Calculated properties

Crystal & Symmetry & Method & ħω_p [eV] & rms band velocity at the Fermi level [×10⁵ m/s] & Figure of merit ρ$_{0λ}$ [×10⁻¹⁶ Ω m²] & Minimum plasma energy ħω_p [eV] & Maximum Drude plasma frequency [eV] & ρ × λ (best axis) [×10⁻¹⁶ Ω m²] \\
\hline
Ni$_{3}$Cu & Cmmm & r2SCAN meta-GGA & 6.43 & 4.17 & 6.11 & 6.18 & 6.88 & 5.04 \\